Computed values

| crystal | symmetry | case | functional | remark | result |
|---|---|---|---|---|---|
| Ti4Ni3PtGe4 | P-43m | - | HSE06 | doubtful: it includes the strain energy of another functional's geometry | formation energy referenced to the F-43m phases of TiPtGe and TiNiGe 20.55 meV/atom |
| CaSc2S4 | Pnma | - | r2SCAN | - | pressure coefficient of the band gap dE_g/dP -35.4 meV/GPa; theoretical dE_g/d ln V 2.71 eV; theoretical slope of the minimum direct gap vs. ln(V/V_0) 2.71 eV; bulk modulus B 76.5 GPa |
| RbCrP2O5S2 | C2 | - | r2SCAN | - | density-of-states mass of conduction electrons 7.2 m_e; effective density of states at the conduction band edge at 300 K 4.9e+20 cm⁻³; energy offset of the next same-spin conduction band 0.47 eV; energy distance to the bottom of the conduction band of opposite spin 0.83 eV; effective mass of a hole (m*_h) 4.7 m_e; valence-band density-of-states effective mass 5.6 m_e |
| TlAgSe2 | P-31m | - | B3LYP | - | E_f -0.07 eV atom⁻¹ |
| Ca3BiSb | Pmmn | - | r2SCAN + spin-orbit coupling | The undoped crystal's own electrons and holes change the coefficient by 10 μV/K or more up to 10¹⁸ per cm³ at 600 K and up to 10¹⁹ at 900 K, and the second set's often at heavier doping and lower temperature too. Those values hang on the gap, and on giving electrons and holes the same relaxation time. r2SCAN usually makes a gap too narrow | 600 K thermoelectric power (TEP) without doping 102 uV/K |
| Ba6Te3SeS2 | C2/m | N dopant on a S site (NS) | r2SCAN+rVV10 with HSE06 band edges | - | photoluminescence linewidth at 300 K for recombination of a valence-band hole with the defect in charge state -1 0.41 eV |
| TiReSi | P-62m | - | r2SCAN | - | modulus of rigidity 143 GPa; Young's modulus (Y) 357 GPa; Poisson's ratio 0.25; D_calc 10.2 g/cm^3; bulk modulus B 236 GPa; Ranganathan–Ostoja-Starzewski anisotropy index 0.08 |
| Al4SbAs3 | P-43m | Ho dopant on an Al site (HoAl), under the most favorable growth conditions for the defect | r2SCAN+rVV10 with HSE06 band edges | - | E_f(q = +1, E_F = E_VBM) 2.42 eV; E_f(q = 0, E_F = E_VBM) 2.04 eV; E_f(q = -1, E_F = E_VBM) 3.91 eV |
| WSiO5 | I4/m | - | r2SCAN+rVV10 | - | V/N 13.4 Å³ per atom |
| CsRbSn2O3 | C2 | - | PBEsol | - | E_f -1.46 eV atom⁻¹ |
| Mn(H2PO4)2·2H2O | P21/c | - | r2SCAN+U+rVV10 shifted to the HSE06 gap | - | long-wavelength refractive index 1.56; electronic dielectric constant 2.43; n at 589 nm 1.57; zero-frequency electronic birefringence Δn(0) 0.053; birefringence value (Δn) at λ = 589 nm 0.054; Abbe number V_d 82 |
| Li2Au2Ni | P4/mmm | SL with (m, n) = (1, 1) | PBEsol | - | D_calc 11.26 g/cm^3; mean nearest-neighbour distance 2.634 Å; a 2.752 Å; lattice parameter c 18.18 Å; mean bond length at the Au site for 12-fold coordination 2.717 Å; mean bond length at the Li site for 12-fold coordination 2.696 Å |